| compound | symmetry | theory | result |
|---|---|---|---|
| CrGa<sub>3</sub> | No. 136 | DFT (r2SCAN) | Cr-site V<sub>zz</sub> 1.55 ×10²¹ V/m²; asymmetry parameter of the electric field gradient at Cr 0.19; Cr NQCC (absolute value) 5.63 MHz; frequency of the uppermost Cr NQR line 2.83 MHz |
| Gd<sub>2</sub>ZnO<sub>4</sub> | No. 12 | DFT (r2SCAN) | Zn-site V<sub>zz</sub> -15.4 ×10²¹ V/m²; asymmetry parameter of the electric field gradient at Zn 0.08; Zn NQCC (absolute value) 45.6 MHz; frequency of the uppermost Zn NQR line 13.7 MHz |
| Zr3BBi | Cmcm | DFT (r2SCAN) | B-site V<sub>zz</sub> 0.26 ×10²¹ V/m²; asymmetry parameter of the electric field gradient at B 0.20; B NQCC (absolute value) 0.259 MHz; frequency of the uppermost B NQR line 0.131 MHz; Bi-site V<sub>zz</sub> 12.3 ×10²¹ V/m²; asymmetry parameter of the electric field gradient at Bi 0.38 |
| La<sub>2</sub>MnIr<sub>3</sub>Sb<sub>4</sub> | No. 115 | DFT (r2SCAN) | La-site V<sub>zz</sub> -2.29 ×10²¹ V/m²; asymmetry parameter of the electric field gradient at La 0.91; La NQCC (absolute value) 11.4 MHz; frequency of the uppermost La NQR line 2.23 MHz; Mn-site V<sub>zz</sub> -0.66 ×10²¹ V/m²; asymmetry parameter of the electric field gradient at Mn 0.00 |